Computed values

[DFT (r2SCAN)] cubic Cr7Ge (Pm-3), ε_biax = -1% in the (001) plane: cell volume per atom = 11.5 Å^3/atom
[r2SCAN+rVV10] La6BiSb3Te2 (C2/m): cell volume per atom = 34.7 Å^3/atom
[r2SCAN+U] cubic SrCu3Al2Os2O12 (Pn-3): cell volume per atom = 9.9 Å^3/atom
[DFT (r2SCAN)] orthorhombic EuGa2O4 (Ama2): cell volume per atom = 14.5 Å^3/atom